Computed values

Within r²SCAN, Nd3NaGeS7 (space group #173) (temp. 600 K) is found to have a cubic anharmonic force as a percentage of the harmonic force at classical thermal displacements of 24, a four-phonon scattering as a percentage of all scattering of heat-carrying phonons of 8 and a percentage of lattice thermal conductivity from wave-like tunnelling of 23.

Within r²SCAN, YbBO3 (space group R-3c) (at 600 K) is found to have a cubic anharmonic force as a percentage of the harmonic force at classical thermal displacements of 20, a four-phonon scattering as a percentage of all scattering of heat-carrying phonons of 11 and a percentage of lattice thermal conductivity from wave-like tunnelling of 13.

Within r2SCAN+rVV10, BiMgBaF (space group #129) (temp. 600 K) is found to have a cubic anharmonic force as a percentage of the harmonic force at classical thermal displacements of 29, a four-phonon scattering as a percentage of all scattering of heat-carrying phonons of 14 and a percentage of lattice thermal conductivity from wave-like tunnelling of 7.

Within r²SCAN, Cr5MgSe8 (space group #216) (temp. 300 K) is found to have a cubic anharmonic force as a percentage of the harmonic force at classical thermal displacements of 19, a four-phonon scattering as a percentage of all scattering of heat-carrying phonons of 8 and a percentage of lattice thermal conductivity from wave-like tunnelling of 5.

Within r2SCAN+U, mullite-type Mn2GdO5 (temp. 300 K) is found to have a cubic anharmonic force as a percentage of the harmonic force at classical thermal displacements of 14, a four-phonon scattering as a percentage of all scattering of heat-carrying phonons of 2 and a percentage of lattice thermal conductivity from wave-like tunnelling of 3.

o-silicon diphosphide (space group #62) (temp. 300 K) was studied in r2SCAN+rVV10, where its cubic anharmonic force as a percentage of the harmonic force at classical thermal displacements equals 14, its four-phonon scattering as a percentage of all scattering of heat-carrying phonons equals 7 and its percentage of lattice thermal conductivity from wave-like tunnelling equals 0.00.

ordered AlSb0.75As0.25 (space group #215) (temp. 600 K) was studied in r2SCAN+rVV10, where its cubic anharmonic force as a percentage of the harmonic force at classical thermal displacements equals 23, its four-phonon scattering as a percentage of all scattering of heat-carrying phonons equals 28 and its percentage of lattice thermal conductivity from wave-like tunnelling equals 1.

Within r²SCAN, moganite-type AlPO4 (space group P2/c) (at 300 K) is found to have a cubic anharmonic force as a percentage of the harmonic force at classical thermal displacements of 13.